Calculated properties

DFT-r2SCAN run on Sc₂NiAl₈ (P4/mmm, no. 123) finished: shear modulus = 78.0 GPa, Young's modulus = 186 GPa, Poisson ratio = 0.19, density = 3.35 g/cm³, hydrostatic bulk modulus = 101 GPa, universal anisotropy index = 0.04
DFT-r2SCAN run on Y₃NiIn₃Ga₂ (P-62m, no. 189) finished: plasma frequency = 2.42 eV, rms Fermi velocity = 4.18 ×10⁵ m/s, resistivity times mean free path = 36.5 ×10⁻¹⁶ Ω m², lowest plasma frequency = 2.40 eV, highest plasma frequency = 2.44 eV, resistivity times mean free path along best axis = 33.9 ×10⁻¹⁶ Ω m²
DD-RSH-CAM run on zinc-blende GeSi (F-43m, no. 216), P incorporated on the Ge sublattice (P_Ge) (remark: further charges may be stable) finished: transition level above valence band (+1/0) = 0.98 eV, transition level below conduction band (+1/0) = 0.02 eV
r2SCAN+U shifted to the HSE06 gap run on CrSnO₄ (C2/m, no. 12) finished: calculated onset above band gap = 0.01 eV, onset of direct absorption at 10 per μm = 1.97 eV, efficiency of an ideal solar cell 0.5 μm thick by direct absorption = 24.6 %
DFT-r2SCAN run on RhPt₅ (Cmmm, no. 65), +3% biaxial strain in the (010) plane, other dimensions held (remark: without LO-TO splitting) finished: top optical phonon = 165 cm-1
DFT-r2SCAN run on PrMgPt (P-62m) finished: states at the Fermi level = 0.79 per eV per atom
r2SCAN+rVV10 run on Mo₂V₂S₅Te₃ (P3m1, no. 156), neutral Mo monovacancy (v_Mo) (next to 6 S), 36-atom cell finished: mean outward shift of the defect site's first shell of neighbours = 0.090 Å, largest shift of a host atom = 0.299 Å
DFT-r2SCAN run on K2Li4AsP (Pmm2) finished: mean Bader charge (K) = 0.74 e, mean Bader charge (Li) = 0.85 e, mean Bader charge (As) = -2.42 e, mean Bader charge (P) = -2.45 e